DFT results

| compound | symmetry | functional | compression modulus [GPa] |
|---|---|---|---|
| Ba7CaTi20O36 | P1 | r2SCAN+U | 152 |
| VMn2Rh | P4/mmm | r²SCAN | 147 |
| TiCuZnAl | F-43m | GGA-PBEsol | 131 |
| LiYbCu2P2 | P-3m1 | r²SCAN | 92 |